Crystal, Symmetry, Functional, Result
rhombohedral Ba8Sr6Ir, R-3, PBEsol, K0 11 GPa
cubic VIr3, Pm-3m, PBEsol, formation enthalpy -0.49 eV/atom
rhombohedral MgHfP2, R-3m, r2SCAN, elastic shear modulus 58.6 GPa; Young's modulus of elasticity 146 GPa; Poisson coefficient 0.25; ρ_calc 5.86 g/cc; K 95.6 GPa; universal anisotropy 0.18
orthorhombic silicon diarsenide, -, r2SCAN+rVV10, K0 26 GPa
tetragonal Sr2PtAuN, P4/mmm, r2SCAN, Sr-site Vzz -9.90 ×10²¹ V/m²; Sr quadrupolar asymmetry parameter ηQ 0.10; size of the Sr NMR quadrupolar coupling CQ 73.0 MHz; highest Sr NQR frequency 12.2 MHz; N quadrupolar asymmetry parameter ηQ 0.00
triclinic C10H7F2MnO2, P-1, r2SCAN+rVV10, n(O 2p) per atom summed over filled states 4.4; DOS-weighted average of E − E_VBM over occupied O 2p states -6.18 eV; n(F 2p) per atom summed over filled states 5.1; DOS-weighted average of E − E_VBM over occupied F 2p states -6.76 eV
Y3Se4, C2/m, r2SCAN+rVV10, atomic volume 26.6 A^3/atom
tetragonal YCoAl5, P4/mmm, HSE06, "near-Fermi-level density of states (DOS, window half-width ≈ 0.2 eV) 0.221 states/eV per atom"